Computed values

GaGdO3 [R-3c]; r²SCAN; hydrostatic pressure coefficient of the energy gap 13.2 meV/GPa; calculated ∂Eg/∂(ln V) -2.57 eV; calculated volume deformation potential of the minimum direct band gap -2.57 eV; log-log slope of magnetic moment versus volume 0.01; bulk modulus B 195 GPa
In4AgZr5 [P4/mmm]; r²SCAN; plasma frequency 3.87 eV; Fermi velocity vF (rms) 4.74 ×10⁵ m/s; product of electrical resistivity ρ and carrier mean free path λ 16.6 ×10⁻¹⁶ Ω m²; minimum plasma frequency 2.32 eV; largest principal plasma frequency 4.44 eV; product of bulk resistivity and mean free path (ρ0λ) along the optimal axis 12.7 ×10⁻¹⁶ Ω m²
LiMn3H6Se8O24 [R-3]; r²SCAN+U; phonon cutoff frequency 3090 1/cm; frequency of the uppermost LO branch as q → 0 3090 1/cm; average phonon wavenumber 553 1/cm; Debye temp. (from avg. phonon frequency) 1062 K; largest gap in the phonon spectrum 1697 1/cm; energy of zero-point lattice vibrations 102.9 meV atom⁻¹
Sn3Au3Sr [Pmmn]; r²SCAN; electric field gradient Vzz at Sr 1.79 ×10²¹ V/m²; quadrupole asymmetry parameter for strontium 0.94; magnitude of the Sr quadrupole coupling constant 13.2 MHz; highest Sr NQR frequency 2.04 MHz
Ga5PtSc6 [Cmmm]; r²SCAN; calculated E_gap 0.00 eV
Ti6Co2Zn [Immm]; r²SCAN; NN Ti–Co separation 2.30 Å; NN Ti–Zn separation 2.64 Å
AlMoO9P2 [P4/ncc]; r²SCAN+U shifted to the HSE06 gap; refractive index in the long-wavelength limit 1.74; ε_inf 3.04; refractive index at 589 nm 1.78; long-wavelength Δn 0.066; birefringence value (Δn) at λ = 589 nm 0.069; reciprocal dispersive power 32
Ni3Hf2Si [R-3m], (02-21) face, no spin; r²SCAN; WF 4.22 eV
Pd3OsMn4 [I4mm]; r²SCAN; net spin moment 0.00 μB/atom
NiNb4C2S4 [P2/m]; r²SCAN; NN Nb–C separation 2.19 Å; NN Ni–S separation 2.39 Å
VAl [Cmmm]; r²SCAN; stiffness coefficient c44 57.5 GPa; stiffness coefficient c55 164 GPa; stiffness coefficient c66 127 GPa
CoCeLi2F8 [Cmmm]; r²SCAN+U; energy offset ΔE to the next same-spin valence band 0.34 eV; energy distance to the opposite-spin VBM 0.67 eV
CaPtCd2 [Cmcm], (010) surface; r²SCAN; surface energy γ 0.75 J m-2
Rb2Cu2Si8O19 [P21/m]; HSE; largest sphere-integrated Cu moment magnitude 0.76 μ_B
Mn2CaF6 [P42/mnm]; HSE; calculated E_gap 5.27 eV
InNaCs2Br4 [P2/m]; HSE; E_f -1.57 eV per atom
PuBa2K3O6 [C2/m]; r²SCAN+U; electric field gradient Vzz at Ba 18.2 ×10²¹ V/m²; quadrupole asymmetry parameter for barium 0.12; magnitude of the Ba quadrupole coupling constant 104 MHz; highest Ba NQR frequency 52.0 MHz
PdMg2O4 [Imma], at 600 K; r²SCAN; a-axis lattice thermal conductivity 14 W/(m·K); κph ∥ b 23 W/(m·K); κL along c 13 W/(m·K)
LaVO4 [P21/c], O vacancy, site 4e at 0.39 0.22 0.12; r²SCAN with HSE06 band edges (remark: further charges may be stable); E_ZPL (hole capture, initial charge +1) 3.35 eV; lattice relaxation energy for hole capture by the +1 charge state 0.88 eV; mean phonon energy ħω for hole capture at q = +1 77 meV; lower bound on the HR factor for hole capture at charge +1 11.4; classical activation barrier to radiationless hole capture at a centre of charge +1 1.72 eV; photoluminescence peak energy for radiative recombination of a valence-band hole with the defect in charge state +1 2.46 eV
In4RhMg [Pmma]; r²SCAN; real relative permittivity (n² − k²) at 633 nm -11; imaginary part of the relative permittivity at 633 nm 34
monoclinic LaTaO4 [P21/c]; r²SCAN; E_f -3.52 eV per atom
Pt3Zn2O8 [C2/m], electrons as charge carriers; HSE06+SOC; maximum PF/τ at 300 K 17 ×10¹⁰ W/(m K² s); maximum PF/τ at 600 K 39 ×10¹⁰ W/(m K² s); maximum PF/τ at 900 K 51 ×10¹⁰ W/(m K² s)
MoVAlO7 [Pnma]; r²SCAN shifted to the HSE06 gap; E_onset (direct absorption, α = 1/μm) 4.08 eV; calculated absorption onset energy minus bandgap 0.22 eV; E_onset (direct absorption, α = 10/μm) 4.42 eV; direct absorption coefficient at 589 nm 0.00 per μm; ideal PCE at 0.5 μm absorber thickness (direct transitions only) 0.0 %
Zn4Ca3P2 [P-62m]; r²SCAN; stiffness coefficient c11 76.0 GPa; stiffness coefficient c12 39.0 GPa; stiffness coefficient c13 49.3 GPa; stiffness coefficient c33 138 GPa; stiffness coefficient c44 61.8 GPa
PaSiB [P-6m2]; r²SCAN; mean interband ε″ (800–2500 nm) 47
SnZnAsSb [Cc]; HISS; calculated largest spacing between adjacent energy levels near the Fermi level 0.859 eV; calculated ε(lowest unoccupied) − ε(highest occupied) 0.859 eV
Zn3Ba5 [P4/mmm]; r²SCAN+rVV10; lightness in the CIE L*a*b* color space 79; color coordinate a* -3; b* value 1; colour coordinate C* (CIELAB) 3
ordered Mg0.5Zn0.5Ni2 [F-43m]; r²SCAN (remark: metallic, and in good metals electrons carry most of the heat); ratio of bulk modulus to shear modulus 2.32; longitudinal acoustic velocity 5.78 km/s; shear sound velocity 3.02 km/s; mean sound velocity vm 3.38 km/s; TD 437 K; minimum lattice contribution to the thermal conductivity 1.2 W/(m·K)
Cd3Sb2S4Te2 [R-3m]; r²SCAN+rVV10 (remark: without LO-TO splitting); highest-frequency Γ mode without LO–TO splitting 261 1/cm
GaTi4C3 MAX phase; r²SCAN; mass per unit volume 5.18 g/cm^3; ΔE vs. competing phases -3 meV atom⁻¹; cohesive energy 6.49 eV per atom; electronic DOS g(EF) 0.22 per eV per atom
ErFe4B [P6/mmm]; GGA-PBEsol; λep (minority spin) 0.67; transport e-ph coupling strength of minority-spin electrons 0.69
ordered In2Se0.5S2.5 [P3m1]; r²SCAN+rVV10; hole self-trapping energy 0.18 eV; position of the hole polaron level relative to the valence band edge 0.67 eV